Calculated properties

ScMgIn [Cmmm] / r2SCAN / ρ: 4.58 g cm⁻³ / energy above the lowest-energy combination of other phases: 39 meV/atom / cohesive energy (E_coh): 3.06 eV per atom / density of states at the Fermi energy: 0.55 per eV per atom
Sn2MnF6 [Fmm2] / r2SCAN+rVV10 / ρ: 5.18 g cm⁻³ / energy above the lowest-energy combination of other phases: 55 meV/atom / cohesive energy (E_coh): 4.29 eV per atom
pyrite-type tin(IV) oxide [Pa-3] / r2SCAN / ρ: 7.54 g cm⁻³ / energy above the lowest-energy combination of other phases: 99 meV/atom / cohesive energy (E_coh): 4.75 eV per atom; vs expt.: SnO2 (P42/mnm): cohesive energy = 330 kcal/mol; SnO2 (tetragonal, P42/mnm): density = 6950 kg/m³ (293 K)
NiLaH4 [Cmcm] / r2SCAN / ρ: 5.87 g cm⁻³ / cohesive energy (E_coh): 3.54 eV per atom / density of states at the Fermi energy: 0.17 per eV per atom
Al8Rh4Zr [I4/mmm] / PBE / ρ: 5.94 g cm⁻³ / cohesive energy (E_coh): 5.12 eV per atom / density of states at the Fermi energy: 0.32 per eV per atom
Al3NiZn2O8 [R3m] / r2SCAN+U / ρ: 4.88 g cm⁻³ / energy above the lowest-energy combination of other phases: 105 meV/atom / density of states at the Fermi energy: 0.14 per eV per atom
Hf2Br6Cl [C2/m] / r2SCAN+rVV10 / ρ: 5.40 g cm⁻³ / energy above the lowest-energy combination of other phases: 22 meV/atom / cohesive energy (E_coh): 4.22 eV per atom
TaScN2 [R3m] / r2SCAN / ρ: 9.68 g cm⁻³ / energy above the lowest-energy combination of other phases: 103 meV/atom / cohesive energy (E_coh): 7.15 eV per atom / density of states at the Fermi energy: 0.00 per eV per atom
VAg2KS4 [I-42m] / r2SCAN / ρ: 3.84 g cm⁻³ / cohesive energy (E_coh): 3.67 eV per atom
BT4 [Pmmn] / r2SCAN / ρ: 4.50 g cm⁻³ / energy above the lowest-energy combination of other phases: 4 meV/atom / cohesive energy (E_coh): 6.68 eV per atom; vs expt.: density = 4.6 g/cm³ (pycnometric)
CaSc2I6 [P312] / r2SCAN+rVV10 / ρ: 4.51 g cm⁻³ / cohesive energy (E_coh): 3.60 eV per atom
silver indium ditelluride [Pmc21] / PBE / ρ: 5.66 g cm⁻³ / energy above the lowest-energy combination of other phases: 10 meV/atom / cohesive energy (E_coh): 2.70 eV per atom / density of states at the Fermi energy: 0.00 per eV per atom; vs expt.: AgInTe2 (I-42d): cohesive energy = 2.68 eV per atom (mass spectrometry); AgInTe2 (chalcopyrite, I-42d): density = 6.12 g/cm³ (X-ray)
RhNi5Co [Cm] / r2SCAN / ρ: 9.70 g cm⁻³ / energy above the lowest-energy combination of other phases: 4 meV/atom / cohesive energy (E_coh): 4.78 eV per atom / density of states at the Fermi energy: 0.90 per eV per atom
Bi2BrCl5 [P1] / PBE / ρ: 3.38 g cm⁻³ / energy above the lowest-energy combination of other phases: 38 meV/atom / cohesive energy (E_coh): 2.66 eV per atom
Sb8Se3S9 [Pm] / PBE+D3(BJ) / ρ: 5.161 g cm⁻³ / average nearest-neighbor distance: 2.567 Å / cell length a: 10.97 Å / lattice constant b: 3.875 Å / lattice constant c: 11.35 Å / interaxial angle β in the conventional cell: 90.25 deg
Bi2Mg2LiFr [P-3m1] / r2SCAN / ρ: 5.79 g cm⁻³ / energy above the lowest-energy combination of other phases: 32 meV/atom
K2BC3N3 [Fdd2] / r2SCAN / ρ: 1.74 g cm⁻³ / energy above the lowest-energy combination of other phases: 344 meV/atom / cohesive energy (E_coh): 5.31 eV per atom; vs expt.: K2BC3N3 (orthorhombic): density = 1.749 g/cm³ (150 K, calculated from X-ray cell)
SnCaBa [Pnma] / r2SCAN+rVV10 / ρ: 4.37 g cm⁻³ / energy above the lowest-energy combination of other phases: -58 meV/atom / cohesive energy (E_coh): 3.48 eV per atom
PtCs6S2 [P-62m] / r2SCAN+rVV10 / ρ: 5.03 g cm⁻³ / energy above the lowest-energy combination of other phases: 9 meV/atom / cohesive energy (E_coh): 2.76 eV per atom
MgBaLi3 [Cm] / r2SCAN / ρ: 2.00 g cm⁻³ / cohesive energy (E_coh): 1.71 eV per atom
LiBaSnGe [Cmcm] / r2SCAN / ρ: 5.26 g cm⁻³ / energy above the lowest-energy combination of other phases: 42 meV/atom / cohesive energy (E_coh): 3.28 eV per atom / density of states at the Fermi energy: 0.39 per eV per atom
half-Heusler RuTaSb / r2SCAN / ρ: 11.52 g cm⁻³ / energy above the lowest-energy combination of other phases: -130 meV/atom / cohesive energy (E_coh): 6.03 eV per atom
Cu2CrO5 [C2/c] / r2SCAN / ρ: 4.72 g cm⁻³ / cohesive energy (E_coh): 4.42 eV per atom
Sr2Mn3As2O2 [I4/mmm] / r2SCAN / ρ: 5.45 g cm⁻³ / energy above the lowest-energy combination of other phases: -47 meV/atom / cohesive energy (E_coh): 4.41 eV per atom / density of states at the Fermi energy: 0.27 per eV per atom